Crystal & Space group & Case & Functional & Remark & Result \\
\hline
ordered ZnSe0.75S0.25 & R3m, no. 160 & sulfur vacancy, at the defect's most favorable μ limit & r2SCAN with HSE06 band edges & further charges may be stable & defect formation energy at mid-gap 1.95 eV \\
CH4N2O & P21212, no. 18 & at a pressure of 0.5 GPa & rVV10 & doubtful & theoretical Eg 5.2 eV \\
2H-CuScO2 & P63/mmc, no. 194 & zirconium at the scandium position, at the defect's most favorable μ limit & r2SCAN with HSE06 band edges & - & defect formation energy at mid-gap 1.57 eV \\
Ca3Cu2Ni(PO4)4 & P21, no. 4 & - & r2SCAN+U shifted to the HSE06 gap & - & refractive index at 589 nm in a direction 15° from the a axis 1.65; refractive index nb at 589 nm 1.71; n at 589 nm along the indicatrix axis 20° from the crystallographic c axis 1.73 \\
MnGa2TeSe3 & P1 & at 300 K & r2SCAN+rVV10 & - & cubic force at classical thermal amplitudes (% of harmonic) 19; % of heat-carrying phonon scattering from 4ph processes 9; tunnelling contribution as a percentage of thermal conductivity 1 \\
Zr4Sb3 & I-43d & - & r2SCAN & - & reflectivity at 450 nm 39 %; reflectivity at 550 nm 42 %; reflectivity at 633 nm 50 %; reflectivity at 650 nm 51 % \\
SrGaAsO & P63mc, no. 186 & - & r2SCAN & - & average electron effective mass 0.14 mₑ \\
YNiPuO6 & P-31c & - & r2SCAN+U & - & valence-band separation Ev1 − Ev2 within the VBM spin channel 0.09 eV \\
ordered BiSbS0.5Te2.5 & P2/m, no. 10 & - & B1WC & - & theoretical Eg 0.6 eV \\
FeNi4Ge3 & P4/mmm, no. 123 & - & HSEsol & doubtful & volume 12 Å³/atom \\
PbCd3SeTe3 & Pmm2 & +1% biaxial strain in the (001) plane & HSE06 & - & theoretical lowest direct bandgap 2.189 eV; E_strain 0.581 meV atom⁻¹; mean biaxial stress (tension positive) 0.303 GPa \\
MoSBr & F-43m, no. 216 & - & r2SCAN & signs depend on the cell's orientation & linear electro-optic coefficient r41 -2.89 pm/V \\
Zn3InAlO6 & R3m, no. 160 & - & r2SCAN & - & volumetric mass density 5.73 g/cm3; E_compound − E_competing phases 33 meV atom⁻¹; cohesive energy of the solid 4.55 eV/atom \\
HfTiZnIn & P4mm & - & r2SCAN & - & theoretical Eg 0.0 eV \\
PdCu3(100)/monoclinic BiVO4(010) junction & - & - & r2SCAN+rVV10 & this method failed a lab check: work of separation & work of separation (WoS) 1.22 J m-2 \\
matlockite-type NdOCl & - & - & r2SCAN with HSE06 band edges & - & p-type pinning energy E_pin(p) − E_VBM 0.99 eV; n-type Fermi-level limit below the conduction band edge -0.20 eV \\
SrTixGe1−xO3 (x = 0.75)/KSbO3 interface, coherently strained to (001)-oriented SrTi0.75Ge0.25O3 & - & - & a dielectric-dependent hybrid + SOC & this method failed a lab check: barrier for electrons & conduction band offset of KSbO3 with respect to SrTi0.75Ge0.25O3 -2.677 eV \\
Tb3ReO7 & Amm2 & - & r2SCAN shifted to the HSE06 gap & 4f levels left out & theoretical excess of the optical onset over the energy gap 0.06 eV; photon energy hν at the 10 per micron onset of direct absorption 2.63 eV; 589 nm absorption coefficient due to k-conserving transitions 2.5 per μm; limiting efficiency of a 0.5-micrometre-thick solar cell based on the direct absorption spectrum 21.8 % \\
AcZn2PN4 & I-42m, no. 121 & - & r2SCAN & - & unit-cell parameter a 5.306 angstrom; cell parameter along the c axis 7.092 angstrom; volumetric mass density 7.398 g/cm3; average nearest-neighbor distance 1.890 angstrom; d_min(Ac–first shell) 2.578 angstrom; longest Ac bond length in the first coordination shell 2.578 angstrom \\
Rb3Li2YF9 & P-3m1, no. 164 & - & r2SCAN & - & magnetisation μ0M 0.052 T; spin polarisation P(EF) -100 % \\
WMoSi2 & P4mm & (110) surface, 11.2 Å film & HSE06 & - & workfunction 4.6 eV \\
La2Bi2O7 & P21, no. 4 & - & r2SCAN shifted to the HSE06 gap & - & theoretical excess of the optical onset over the energy gap 0.01 eV; photon energy hν at the 10 per micron onset of direct absorption 3.28 eV; 589 nm absorption coefficient due to k-conserving transitions 4.0 per μm; limiting efficiency of a 0.5-micrometre-thick solar cell based on the direct absorption spectrum 31.8 % \\
Ca2NbWN5 & Cmc21, no. 36 & 300 K & r2SCAN & - & wavenumber below which vibrational modes carry 50% of the heat current 72 1/cm; wavenumber below which vibrational modes carry 90% of the heat current 202 1/cm \\
GeS2 & I-42d, no. 122 & biaxially strained by +1% in the (100) plane & r2SCAN & - & E_strain 0.936 meV atom⁻¹; mean biaxial stress (tension positive) 0.597 GPa \\
tetragonal Mn2B & I4/mcm & (332) surface & r2SCAN & - & workfunction 4.5 eV \\
Cd2ScSbO6 & R3 & - & r2SCAN & - & antimony 5p occupation number per atom 1.1; normalized first moment of the occupied Sb 5p projected density of states about the VBM -4.36 eV; oxygen 2p occupation number per atom 5.1; normalized first moment of the occupied O 2p projected density of states about the VBM -2.12 eV \\
Cs3TlMn2Cl8 & P-3m1, no. 164 & - & HSE06 & - & theoretical Eg 4.9 eV \\
Fe2AuAl3 & P4/mmm, no. 123 & - & r2SCAN & - & slope of ln(magnetic moment) vs. ln(volume) 2.91; bulk modulus (K) 127 GPa \\
AgB2O4 & I-42d, no. 122 & - & r2SCAN & - & average electron effective mass 12.00 mₑ \\
Ba2MnZrSe5 & Cmc21, no. 36 & - & r2SCAN+rVV10 & - & Zr a-axis RMS displacement at 298 K 0.109 angstrom; RMS atomic displacement (Zr, b axis, 298 K) 0.102 angstrom; u_rms of Zr along c at 298 K 0.116 angstrom; Se a-axis RMS displacement at 298 K 0.100 angstrom; RMS atomic displacement (Se, b axis, 298 K) 0.106 angstrom; u_rms of Se along c at 298 K 0.113 angstrom \\
Ca4Bi2Sb & I-42d & neutral Sb-on-Bi antisite, 28-atom cell & PBEsol & - & density of states within about 0.4 eV of the Fermi energy 0.587 states/eV per atom \\
DyGaO3 & R3m, no. 160 & - & r2SCAN & 4f moments left out & magnetization M 0.0 μB per atom \\